DFT results

| Compound | Space group | Theory | Remark | Magnetic moment per formula unit [μB] |
|---|---|---|---|---|
| monoclinic Ir$_2$CrO$_7$ | #14 | r2SCAN+rVV10 | the magnetic order is undecided | 1.77 |
| rhombohedral La$_2$N | #166 | r2SCAN meta-GGA | - | 0.77 |
| tetragonal BFO | - | r2SCAN+U | - | 0.00 |
| ThMn2AlGe | P4/nmm | r2SCAN meta-GGA | - | 0.00 |
| orthorhombic NiLuYbBaO$_5$ | #44 | v2-sregTM | 4f moments left out; another spin order may be lower | 2.00 |
| TmNi2Si2 | I4/mmm, tetragonal | SCAN | other calculations of this phase find no net moment | 1.81 |
| monoclinic PbGeBr$_2$Cl$_2$ | #4 | rev-vdW-DF2 | - | 0.00 |
| 1T-CrTe2 | P-3m1 | TPSS | - | 2.51 |
| hexagonal AuKS | #187 | HSEsol | - | 0.00 |
| trigonal Re$_2$VCsO$_8$ | #164 | r2SCAN meta-GGA | another spin order may be lower | 3.90 |
| CuCrF4 | I41md | PBE+U | another spin order may be lower | 3.0 |
| tetragonal AlAuPt$_2$ | #127 | r2SCAN meta-GGA | - | 0.00 |
| orthorhombic Cd$_4$Se$_3$S | #31 | HSE06+D3 | - | 0.00 |
| rhombohedral TiCr$_2$NiSe$_6$ | #146 | DFT (PBEsol) | another spin order may be lower | 4.17 |
| tetragonal FeCuCa$_2$O$_4$ | #123 | RPBE | another spin order may be lower | 3.35 |
| Cs2NaVO4 | P21/m | r2SCAN+rVV10 | - | 0.00 |